{"compound": "Ba10MnRu4O20", "space_group": "I4/mmm, tetragonal", "method": "r²SCAN+U", "vibrational entropy (50 K) [J/(mol K)]": 74, "vibrational entropy (100 K) [J/(mol K)]": 256, "vibrational entropy (200 K) [J/(mol K)]": 616, "vibrational entropy (298 K) [J/(mol K)]": 896, "vibrational entropy (600 K) [J/(mol K)]": 1456, "vibrational entropy (1000 K) [J/(mol K)]": 1890}
{"compound": "SrSc2O4", "space_group": "Cmcm", "method": "r2SCAN meta-GGA", "vibrational entropy (50 K) [J/(mol K)]": 4.9, "vibrational entropy (100 K) [J/(mol K)]": 25.9, "vibrational entropy (200 K) [J/(mol K)]": 81.9, "vibrational entropy (298 K) [J/(mol K)]": 132.3, "vibrational entropy (600 K) [J/(mol K)]": 239.4, "vibrational entropy (1000 K) [J/(mol K)]": 325.5}